{"compound": "YNb3O9", "space_group": "P2_1/m, #11", "method": "r²SCAN", "shear modulus [GPa]": 84, "Young's modulus [GPa]": 212}
{"compound": "TiPt3Zn2", "space_group": "P4/mmm", "method": "r²SCAN", "shear modulus [GPa]": 79.5, "Young's modulus [GPa]": 210, "Poisson ratio": 0.32, "density [g/cm³]": 14.5, "hydrostatic bulk modulus [GPa]": 199, "universal anisotropy index": 0.49}
{"compound": "Sc3ZrZn8", "space_group": "P3m1, #156", "method": "r²SCAN", "shear modulus [GPa]": 62.1, "Young's modulus [GPa]": 153, "Poisson ratio": 0.23, "density [g/cm³]": 6.26, "hydrostatic bulk modulus [GPa]": 95.4, "universal anisotropy index": 0.00}
{"compound": "Zr6AuBi2", "space_group": "P-62m, #189", "method": "r²SCAN", "shear modulus [GPa]": 55.7, "Young's modulus [GPa]": 144, "Poisson ratio": 0.29, "density [g/cm³]": 9.29, "hydrostatic bulk modulus [GPa]": 113, "universal anisotropy index": 0.12}
{"compound": "CsMnVF6", "space_group": "Imma, #74", "method": "r2SCAN+U", "shear modulus [GPa]": 25, "Young's modulus [GPa]": 63}
{"compound": "La3YSn12", "space_group": "P4/mmm", "method": "r²SCAN", "shear modulus [GPa]": 25.1, "Young's modulus [GPa]": 66.2, "Poisson ratio": 0.32, "density [g/cm³]": 7.37, "hydrostatic bulk modulus [GPa]": 60.2, "universal anisotropy index": 0.77}
{"compound": "beta-Li2TiO3", "space_group": "C2/c", "method": "r²SCAN", "shear modulus [GPa]": 79.8, "Young's modulus [GPa]": 196, "Poisson ratio": 0.23, "density [g/cm³]": 3.46, "hydrostatic bulk modulus [GPa]": 117, "universal anisotropy index": 1.3, "lab value": "density = 3.46 g/cm³"}
{"compound": "Sc2CrZrS6", "space_group": "R3", "method": "r²SCAN", "shear modulus [GPa]": 28.6, "Young's modulus [GPa]": 76.9, "Poisson ratio": 0.35, "density [g/cm³]": 3.44, "hydrostatic bulk modulus [GPa]": 82.9, "universal anisotropy index": 0.60}
{"compound": "LaPt4Zn", "space_group": "P-6m2", "method": "r²SCAN", "shear modulus [GPa]": 51.4, "Young's modulus [GPa]": 140, "Poisson ratio": 0.36, "density [g/cm³]": 14.8, "hydrostatic bulk modulus [GPa]": 172, "universal anisotropy index": 0.99}
{"compound": "SiNF", "space_group": "Pmn2_1, #31", "method": "r2SCAN+rVV10", "shear modulus [GPa]": 56, "Young's modulus [GPa]": 138}
{"compound": "Sc2TiAs3", "space_group": "I4/mmm, #139", "method": "r²SCAN", "shear modulus [GPa]": 65.7, "Young's modulus [GPa]": 162, "Poisson ratio": 0.23, "density [g/cm³]": 5.19, "hydrostatic bulk modulus [GPa]": 99.3, "universal anisotropy index": 0.53}
{"compound": "anti-CdI2-type Ti2O", "space_group": "P-3m1, #164", "method": "r²SCAN", "shear modulus [GPa]": 121, "Young's modulus [GPa]": 302}
{"compound": "PbAl(OH)2F3", "space_group": "P-1, #2", "method": "r2SCAN+rVV10", "shear modulus [GPa]": 23.2, "Young's modulus [GPa]": 61.6, "Poisson ratio": 0.33, "density [g/cm³]": 5.58, "hydrostatic bulk modulus [GPa]": 53.6, "universal anisotropy index": 2.4, "lab value": "density = 5.47 g/cm³ (artroeite, single crystal, X-ray cell)"}
{"compound": "CaMg3Ga4", "space_group": "P4/mmm, #123", "method": "r²SCAN", "shear modulus [GPa]": 19.5, "Young's modulus [GPa]": 51.7, "Poisson ratio": 0.33, "density [g/cm³]": 4.09, "hydrostatic bulk modulus [GPa]": 49.6, "universal anisotropy index": 1.3}
{"compound": "Fe5Ir3", "space_group": "Cmmm, #65", "method": "r²SCAN", "shear modulus [GPa]": 114, "Young's modulus [GPa]": 295}
{"compound": "BaMn(CO3)2", "space_group": "R-3, #148", "method": "r2SCAN+U", "shear modulus [GPa]": 25.8, "Young's modulus [GPa]": 69.2, "Poisson ratio": 0.34, "density [g/cm³]": 4.00, "hydrostatic bulk modulus [GPa]": 65.4, "universal anisotropy index": 3.0}